First-principles data

Within DFT-r2SCAN, Rb2GaF5 (space group P4/mmm, tetragonal) is found to have a ΔH_f of -3.05 eV atom⁻¹.

Within r2SCAN+D4, K2Mn(SO4)2·2H2O (space group P-1, triclinic) is found to have a ΔH_f of -1.67 eV atom⁻¹. Experiment gives K2Mn(SO4)2(H2O)2 (phase not stated) a formation enthalpy of -743.7 kcal/mol (298 K).

Within r2SCAN+rVV10, NaHg2Cl5 (space group P1, triclinic) is found to have a ΔH_f of -1.11 eV atom⁻¹.

Within BLYP, CrOCl (space group Pmmn) (remark: it relaxed far from the starting structure) is found to have a ΔH_f of -1.71 eV atom⁻¹. Measurements on CrOCl (Pmmn) find a formation enthalpy of -566.47 kJ/mol, or -1.957 eV/atom (298 K).

MgPdCuGe (space group F-43m, cubic) was studied in DFT-r2SCAN, where its ΔH_f equals -0.31 eV atom⁻¹.

Cs2Cu3SnF12 (space group P21/c, monoclinic) was studied in r2SCAN+U, where its ΔH_f equals -2.46 eV atom⁻¹.

Fe12O15(OH)6·H2O (space group C2, monoclinic) was studied in r2SCAN+U+rVV10, where its ΔH_f equals -1.50 eV atom⁻¹.

Within r2SCAN+U, Mo4O11 (space group P1, triclinic) is found to have a ΔH_f of -1.93 eV atom⁻¹. In the lab, Mo4O11 (phase not stated) shows a formation enthalpy of -2807 kJ/mol, or -1.94 eV/atom.

RbVCl6 (space group C2/m) was studied in DFT-r2SCAN, where its ΔH_f equals -1.46 eV atom⁻¹.

Within DFT-r2SCAN, CoAgSnGe2 (space group Pmmn) is found to have a ΔH_f of 0.07 eV atom⁻¹.

Cu2GaGe3 (space group P-4m2) was studied in DFT-r2SCAN, where its ΔH_f equals 0.11 eV atom⁻¹.

Within r2SCAN+rVV10, a random solid solution of CdSe0.932O0.068 (space group P63mc, hexagonal) is found to have a ΔH_f of -0.74 eV atom⁻¹.